Calculated properties

Li10O15Si3Ti2 in Cmc2_1, orthorhombic / r2SCAN meta-GGA / cell volume V (120 atoms) 1230 Å³
Ir in Fd-3m, cubic / PET-OMat-S (machine-learned potential) / unit-cell volume (24 atoms) 375.1 Å³
CNTi2 in R-3m, rhombohedral / DFT (PBE) / unit cell volume (hexagonal axes, Z = 3) 118.7 Å³ / volume per atom 9.895 Å³
Ni2P in Fm-3m / DFT (PBEsol) / unit cell volume (Z = 4) 139.6 Å³ / volume per atom 11.64 Å³
As2Ga3Sb in P3m1, trigonal / DFT-LDA / cell volume V (6 atoms) 144.5 Å³ / volume per atom 24.08 Å³
Hf3O8W in P-4m2, tetragonal / DFT-LDA / conventional cell volume (12 atoms) 122.5 Å³ / volume per atom 10.21 Å³
Al3InPSb3 in Pm, monoclinic / r2SCAN meta-GGA / cell volume V (16 atoms) 454.8 Å³
PdYZn2 in Pmmn, orthorhombic / r2SCAN meta-GGA / unit-cell volume (Z = 2) 148.3 Å³ / volume per atom 18.54 Å³
As3GaIn3Sb in P3m1, trigonal / DFT-LDA / volume of the unit cell (8 atoms) 220.9 Å³
NiRuP6 in C2/m / r2SCAN meta-GGA / conventional cell volume 495.7 Å³ / number of formula units Z 4
CGd2Re2Si2 in C2/m, monoclinic / r2SCAN meta-GGA / unit-cell volume 243.3 Å³ / number of atoms in the cell 14
PbC6ClF in P1 / r²SCAN+rVV10 / cell volume V 251.8 Å³ / number of formula units Z 2